Calculated properties

PBEsol+DMFT run on hexagonal Sc₃Ti₃FeSb₂ [P6̄2m] finished: largest long-lived d-shell local moment in the paramagnetic state = 0.463 μ_B, largest unscreened (instantaneous) d-shell local moment = 1.841 μ_B, quasiparticle mass enhancement = 1.227
PBEsol+DMFT run on rhombohedral ScTiN₂ [R3̄m] finished: largest long-lived d-shell local moment in the paramagnetic state = 0.085 μ_B, largest unscreened (instantaneous) d-shell local moment = 1.382 μ_B, quasiparticle mass enhancement = 1.131
PBEsol+DMFT run on Fe5Co4Si3 [Imm2] finished: largest long-lived d-shell local moment in the paramagnetic state = 2.474 μ_B, largest unscreened (instantaneous) d-shell local moment = 2.697 μ_B
PBEsol+DMFT run on tetragonal CoPt₂Pd [P4/mmm] finished: largest long-lived d-shell local moment in the paramagnetic state = 1.327 μ_B, largest unscreened (instantaneous) d-shell local moment = 1.807 μ_B, quasiparticle mass enhancement = 2.256
PBEsol+DMFT run on orthorhombic Ca₂RhCuGa [Imm2] finished: largest long-lived d-shell local moment in the paramagnetic state = 0.039 μ_B, largest unscreened (instantaneous) d-shell local moment = 1.031 μ_B, quasiparticle mass enhancement = 1.028
PBEsol+DMFT run on monoclinic GeCu₂O₄ [C2/c], uniaxial strain ∥ [100]: +1.2% finished: largest long-lived d-shell local moment in the paramagnetic state = 0.861 μ_B, largest unscreened (instantaneous) d-shell local moment = 0.942 μ_B
PBEsol+DMFT run on monoclinic Sc₂MnFeCoAl [P2₁/m], 1/1 SL finished: largest long-lived d-shell local moment in the paramagnetic state = 1.416 μ_B, largest unscreened (instantaneous) d-shell local moment = 2.421 μ_B, quasiparticle mass enhancement = 2.303
PBEsol+DMFT run on orthorhombic TiNbFe₃Pt₃ [Pmm2], 1/1 SL finished: largest long-lived d-shell local moment in the paramagnetic state = 1.719 μ_B, largest unscreened (instantaneous) d-shell local moment = 2.309 μ_B, quasiparticle mass enhancement = 2.603